orthorhombic AuKSe (space group #63)
functional: HSE12s
cell volume V (12 atoms): 376.2 Å³

half-Heusler NiLuSb (space group #216)
functional: DFT (PBEsol)
volume of the unit cell (12 atoms): 236.5 Å³
volume per atom: 19.71 Å³

orthorhombic V2Ti2HfN5 (space group #71)
functional: SevenNet-l3i5 (machine-learned potential)
conventional cell volume (20 atoms): 197.4 Å³
volume per atom: 9.868 Å³

Rb2CN2 (space group C2/m)
functional: hybrid DFT (HSE06)
conventional cell volume (10 atoms): 210.8 Å³

Ge4SSeTe2 (space group C2/m)
functional: PET-OMat-S (machine-learned potential)
unit-cell volume: 387.8 Å³
number of atoms in the cell: 16

tetragonal IrEuGe3 (space group #107)
functional: DFT (LDA)
volume of the conventional unit cell (Z = 2): 187.6 Å³

rhombohedral GaInSe3 (space group #155)
functional: MACE-MPA-0 (machine-learned potential)
cell volume V (hexagonal axes, 30 atoms): 729.6 Å³

orthorhombic SnLi4SiP4 (space group #38)
functional: DFT (PBE)
unit-cell volume: 373.2 Å³
number of formula units Z: 2
volume per atom: 18.66 Å³

trigonal Cd2STe (space group #156)
functional: SCAN
unit cell volume (4 atoms): 119.1 Å³
volume per atom: 29.77 Å³

tetragonal SnTe (stannous telluride) (space group #87)
functional: r²SCAN+rVV10
cell volume V: 1086 Å³
number of formula units Z: 16

monoclinic Tl3YAc2Te6 (space group #12)
functional: MACE-MPA-0 (machine-learned potential)
unit cell volume (24 atoms): 938.5 Å³

monoclinic Pu2CeBr8 (space group #8)
functional: r²SCAN+U
cell volume V: 730.2 Å³
number of formula units Z: 2

rhombohedral Al3Ga2PSb4 (space group #160)
functional: DFT (PBEsol)
cell volume (hexagonal axes): 811.2 Å³
number of atoms in the cell: 30
volume per atom: 27.04 Å³

TaNb5As2P4 (space group P1)
functional: DFT (PBEsol)
unit cell volume (12 atoms): 192.7 Å³

orthorhombic ZrBaTe3 (space group #62)
functional: DFT (r2SCAN)
volume of the conventional unit cell: 687.4 Å³
number of formula units Z: 4

monoclinic AlGa2InO6 (space group #15)
functional: DFT (r2SCAN)
cell volume: 440.4 Å³
number of atoms in the cell: 40

Ti4InC2As (space group P-6m2)
functional: r²SCAN+D3(BJ)-ATM
unit-cell volume (Z = 1): 112.1 Å³

monoclinic AlWS4 (space group #12)
functional: HSE12s
unit-cell volume: 452.7 Å³
number of formula units Z: 4
volume per atom: 18.86 Å³

MnFeAl4O8 (space group I-4m2)
functional: PBE+U
cell volume V (28 atoms): 283.1 Å³

trigonal PuMgS2 (space group #164)
functional: DFT (r2SCAN)
cell volume V: 239.9 Å³
number of atoms in the cell: 12
volume per atom: 19.99 Å³

tetragonal Ta2La3P2N4 (space group #139)
functional: DFT (r2SCAN)
volume of the conventional unit cell (22 atoms): 381.7 Å³

tetragonal BiSnCs (space group #115)
functional: DFT (r2SCAN)
unit cell volume (Z = 4): 526.6 Å³
volume per atom: 43.88 Å³

tetragonal Pt2NdGe2 (space group #139)
functional: mBEEF
unit cell volume: 190.3 Å³
number of formula units Z: 2

hexagonal Al3Ag2Ba (space group #191)
functional: r²SCAN+D3(BJ)-ATM
cell volume: 127.1 Å³
number of atoms in the cell: 6

orthorhombic TaCs3Te2S2 (space group #62)
functional: r²SCAN+rVV10
cell volume (Z = 4): 1303 Å³
volume per atom: 40.72 Å³

black orthorhombic caesium lead triiodide
functional: DFT (r2SCAN)
unit-cell volume: 932.8 Å³
number of atoms in the cell: 20

Cs2Br2ClF3 (space group P3m1)
functional: DFT (r2SCAN)
volume of the conventional unit cell (8 atoms): 278.3 Å³

In4Se3S (space group P1)
functional: rev-vdW-DF2
cell volume V: 208.1 Å³
number of atoms in the cell: 8

hexagonal AgKTe (space group #187)
functional: DFT (PBEsol)
unit-cell volume (3 atoms): 94.42 Å³
volume per atom: 31.47 Å³

tetragonal Al3GaN4 (space group #115)
functional: DFT (PBEsol)
volume of the conventional unit cell: 85.59 Å³
number of formula units Z: 1

monoclinic Hg3Bi2S2Cl8 (space group #12)
functional: DFT (r2SCAN)
volume of the unit cell (Z = 2): 820.5 Å³

cubic Co4B6O13 (space group #217)
functional: PBE+U
cell volume: 428.3 Å³
number of formula units Z: 2